amorphous 56.7Al2O3–33.3HfO2–10Nb2O5 (mol%); r²SCAN+rVV10 (remark: a learned potential made the glass; this method failed its lab check; its conductivities tend to be low); Allen-Feldman thermal conductivity at 100 K 0.429 W/(m·K); Allen-Feldman thermal conductivity at 150 K 0.669 W/(m·K); Allen-Feldman thermal conductivity at 200 K 0.858 W/(m·K); Allen-Feldman thermal conductivity at 250 K 1.00 W/(m·K); Allen-Feldman thermal conductivity at 400 K 1.24 W/(m·K); Allen-Feldman thermal conductivity at 500 K 1.32 W/(m·K)
MgMoN2 [P63/mmc]; r²SCAN, averaged at 300 K, over all directions; avg. m_h* 0.44 m0
hexagonal Sc-Hf-Zr compound ScHf3Zr2 [P-62m], (20-21) face; DFT (r2SCAN); surface energy per unit area 1.99 J m-2
orthorhombic Ti-Al compound TiAl [Pnma]; DFT (r2SCAN); C44 60.3 GPa; C55 38.5 GPa; C66 112 GPa
tetragonal Ti-Ta-In compound TiTaIn2 [P4/mmm]; DFT (r2SCAN); electronic density of states N(E_F) with SO coupling 0.45 per eV per atom
rhombohedral titanium niobium sulfide (Ti3NbS6) [R-3]; DFT (r2SCAN); net spin moment 0.00 μB per atom
trigonal BaGe4O9 [P321], for T = 600 K; DFT (r2SCAN); lattice thermal conductivity 2.0 W/(m·K); isotopically pure κ_ph 2.0 W/(m·K); κ_ph with boundary scattering for 100 nm grains 1.8 W/(m·K); lattice thermal diffusivity (D_lat) 0.71 mm²/s; C_V per unit volume 2.81 MJ/(m³ K); heat-capacity-weighted mean anharmonic linewidth relative to frequency (%) 3.0
Y2Cu4AgGa3 [P-4m2]; DFT (r2SCAN); interband part of Im ε(ω) at a photon energy of 0.5 eV 110; interband part of Im ε(ω) at a photon energy of 0.75 eV 52; interband part of Im ε(ω) at a photon energy of 1 eV 31; interband part of Im ε(ω) at a photon energy of 1.25 eV 18; interband part of Im ε(ω) at a photon energy of 1.5 eV 16; interband part of Im ε(ω) at a photon energy of 2 eV 6.3